{"formula": "AlZnTi", "sg": "P6_3/mmc", "case": "uniaxial strain ε = -2% along [1-100]", "xc": "PBEsol+DMFT", "electronic specific-heat coefficient γ [mJ/(mol K²)]": 4.263}
{"formula": "VNb3S8", "sg": "Imm2", "xc": "PBEsol+DMFT", "electronic specific-heat coefficient γ [mJ/(mol K²)]": 40.18}
{"formula": "(001)-oriented RhTi3 surface", "sg": "Cmcm", "case": "8.8 Å slab", "xc": "PBEsol+DMFT", "electronic specific-heat coefficient γ [mJ/(mol K²)]": 15.120}
{"formula": "CoMo4P", "sg": "I422", "case": "same cell size and shape as Ta4CoP", "xc": "PBEsol+DMFT", "electronic specific-heat coefficient γ [mJ/(mol K²)]": 18.636}
{"formula": "Bi2CoTi4", "sg": "I4/mcm", "xc": "PBEsol+DMFT", "electronic specific-heat coefficient γ [mJ/(mol K²)]": 9.639}
{"formula": "AlMoW2", "sg": "P4_2/mmc", "xc": "PBEsol+DMFT", "electronic specific-heat coefficient γ [mJ/(mol K²)]": 4.048}
{"formula": "VTiZrHfS8", "sg": "P2/m", "xc": "PBEsol+DMFT", "electronic specific-heat coefficient γ [mJ/(mol K²)]": 32.16}
{"formula": "PtPdW", "sg": "Cmcm", "case": "biaxial ε_∥ = +1.2%, (100) plane", "xc": "PBEsol+DMFT", "electronic specific-heat coefficient γ [mJ/(mol K²)]": 4.257}